{"compound": "trigonal CoNiCuAl2", "space_group": "P3m1", "method": "PET-OMat-S (machine-learned potential)", "unit cell volume (Z = 1) [Å³]": 66.50}
{"compound": "cubic Au2HgIn3", "space_group": "Pn-3m", "method": "r2SCAN", "unit cell volume [Å³]": 283.2, "number of formula units Z": 2}
{"compound": "rhombohedral Ba4HfO6", "space_group": "R-3c", "method": "PBE", "unit cell volume (hexagonal axes) [Å³]": 1241, "number of atoms in the cell": 66}
{"compound": "tetragonal Mg7La", "space_group": "P4/mmm", "method": "r2SCAN", "unit cell volume [Å³]": 200.4, "number of atoms in the cell": 8}
{"compound": "rhombohedral calcium cyanamide", "space_group": "R-3m", "method": "r2SCAN", "unit cell volume (hexagonal axes, 12 atoms) [Å³]": 174.7, "volume per atom [Å³]": 14.56}
{"compound": "monoclinic Zn2Si2P3Bi", "space_group": "C2", "method": "HSE06", "unit cell volume (Z = 2) [Å³]": 342.9}
{"compound": "orthorhombic Ta2Ni2GeSi", "space_group": "Pmc21", "method": "r2SCAN", "unit cell volume [Å³]": 163.3, "number of formula units Z": 2, "volume per atom [Å³]": 13.61}
{"compound": "tetragonal CuHg2InS4", "space_group": "I-4", "method": "HSE06", "unit cell volume (Z = 2) [Å³]": 377.9, "volume per atom [Å³]": 23.62}
{"compound": "cubic Cu3Bi", "space_group": "Fm-3m", "method": "PBEsol", "unit cell volume [Å³]": 250.0, "number of formula units Z": 4, "volume per atom [Å³]": 15.62}
{"compound": "rhombohedral Y2SiSe", "space_group": "R-3m", "method": "r2SCAN+rVV10", "unit cell volume (hexagonal axes) [Å³]": 295.4, "number of atoms in the cell": 12, "volume per atom [Å³]": 24.62}
{"compound": "monoclinic MnFeF4", "space_group": "Pm", "method": "r2SCAN+U", "unit cell volume (12 atoms) [Å³]": 145.8, "volume per atom [Å³]": 12.15}
{"compound": "orthorhombic KNOF2", "space_group": "Pnma", "method": "r2SCAN", "unit cell volume [Å³]": 313.8, "number of atoms in the cell": 20}
{"compound": "orthorhombic InGaPAs", "space_group": "Pmm2", "method": "PET-OMat-S+D3(BJ) (machine-learned potential)", "unit cell volume [Å³]": 96.73, "number of atoms in the cell": 4}
{"compound": "cubic TaRu2Ti", "space_group": "Fm-3m", "method": "LDA", "unit cell volume (16 atoms) [Å³]": 231.8}
{"compound": "monoclinic Zn2SnSiN4", "space_group": "Pc", "method": "PET-MAD-S 1.6 (machine-learned potential)", "unit cell volume [Å³]": 189.3, "number of formula units Z": 2}
{"compound": "hexagonal Y4InAl", "space_group": "P-6m2", "method": "r2SCAN", "unit cell volume [Å³]": 165.4, "number of formula units Z": 1, "volume per atom [Å³]": 27.56}